First-principles data

According to HSE12, Hg1 S3 Te2 Zn4(112̄0) surface (R3m, No. 160) (thickness t = 6.1 Å) has a valence band maximum below the vacuum level of 6.32 eV.

According to r2SCAN+rVV10, Se₆₃Ge₁₈Sn₁₃Sb₆ glass (remark: a learned potential made the glass; this method failed its lab check; its conductivities tend to be low) has a diffuson thermal conductivity (Allen-Feldman) at room temperature of 0.157 W m-1 K-1 and a thermal diffusivity D at room temperature of 0.119 mm²/s.

At the DFT-HSE06 level, Cl on O's site in brannerite-type ZnV2O6 (C2/m) (site 4i at 0.35 0 0.89) shows a 300 K emission peak width (FWHM) for capture of a VBM hole by the 0 charge state of 0.66 eV.

At the HSE06+SOC level, electron transport in ZnSnO₃ (zinc tin oxide) (R3̄c, No. 167) shows a Seebeck coefficient at 900 K and a carrier concentration of 1e+18 cm⁻³ of -449 μV/K, a Seebeck coefficient at 900 K and a carrier concentration of 1e+19 cm⁻³ of -255 μV/K and a Seebeck coefficient at 900 K and a carrier concentration of 1e+20 cm⁻³ of -96 μV/K.

According to DFT-r2SCAN, C14 Laves phase ErOs₂ has a R(450 nm) of 57 %, a R(550 nm) of 62 %, a R(633 nm) of 63 % and a R(650 nm) of 63 %.

At the r2SCAN+rVV10 level, Tl₄Ce₃MnSe₈ (thallium cerium manganese selenide) (R3̄m, No. 166) shows a Tl 6s PDOS at EF (states/eV/Tl atom) of 0.004, a Tl 6p PDOS at EF (states/eV/Tl atom) of 0.004, a Ce 5d PDOS at EF (states/eV/Ce atom) of 0.007, a Ce 4f PDOS at EF (states/eV/Ce atom) of 4.71, a Mn 3d PDOS at EF (states/eV/Mn atom) of 0.006 and a Se 4p PDOS at EF (states/eV/Se atom) of 0.008.

According to DFT-r2SCAN, Am2 B3 Na3 O9 (Amm2, No. 38) has a mean Bader charge on sodium atoms of 0.89 e, a mean Bader charge on americium atoms of 2.15 e, a mean Bader charge on boron atoms of 2.39 e and a mean Bader charge on oxygen atoms of -1.57 e.

At the DFT-r2SCAN level, RbK₂CdF₅ (rubidium potassium cadmium fluoride) (Immm, No. 71) shows a volume of 18.9 Å³/atom.

At the r2SCAN+U level, Cr1 Mg1 O6 Si2 (P2₁/c, No. 14) shows a magnesium electric field gradient (Vzz) of -3.48 ×10²¹ V/m², a (Vxx − Vyy)/Vzz at the Mg site of 0.36, a Mg quadrupolar coupling magnitude of 16.7 MHz, a frequency of the uppermost Mg NQR line of 4.90 MHz, a chromium electric field gradient (Vzz) of -6.74 ×10²¹ V/m² and a (Vxx − Vyy)/Vzz at the Cr site of 0.10.

At the r2SCAN+rVV10 level, Fr₂InGaCl₆ (francium indium gallium chloride) (Fm3̄m, No. 225) shows an energy above the convex hull of 40 meV/atom, a density of 4.55 g cm⁻³ and a formation energy per atom including spin-orbit coupling of -1.739 eV per atom.

According to DFT-PBEsol, As1 Fe1 O1 Si1 (P4mm, No. 99) (remark: not the ground state; doubtful: two programs disagree under PBEsol) has a largest local spin magnetic moment μ_spin of 2.882 μ_B.

According to DFT-r2SCAN, ScIn₂F₆ (scandium indium fluoride) (P1̄, No. 2) has a modulus of elasticity in shear of 21.9 GPa, a Young modulus of 54.7 GPa, a Poisson ratio of 0.25, a density of 4.61 g cm⁻³, a bulk modulus of 32.4 GPa and a universal anisotropy factor AU of 3.8.

According to DFT-r2SCAN, a neutral Va_Pb center in Li1 O9 P3 Pb1 (P1̄, No. 2) (in the lead-rich limit) has a Δμ_tot of 0.0 μ_B.

At the r2SCAN shifted to the HSE06 gap level, Cs₄Rb₃NaF₈ (cesium rubidium sodium fluoride) (R3̄m, No. 166) shows an E_onset (direct absorption, α = 1/μm) of 7.54 eV, a calculated onset–gap separation (E_onset − E_gap) of 0.25 eV, an E_onset (direct absorption, α = 10/μm) of 8.35 eV, a direct absorption coefficient at 589 nm of 0.00 per μm and a η_max of an ideal 0.5 μm thick solar cell (direct transitions only) of 0.0 %.

According to r2SCAN+SOC, electron transport in La₂WN₄ (lanthanum tungsten nitride) (Fddd, No. 70) has a Seebeck coefficient at room temperature and a carrier concentration of 1e+18 cm⁻³ of -402 μV/K, a Seebeck coefficient at room temperature and a carrier concentration of 1e+19 cm⁻³ of -211 μV/K and a Seebeck coefficient at room temperature and a carrier concentration of 1e+20 cm⁻³ of -68 μV/K.

According to r2SCAN+rVV10, tetragonal FeNi(101) deposited on rhombohedral GeSb₂Te₄(0001) has a d_min (film–substrate) of 2.58 Å.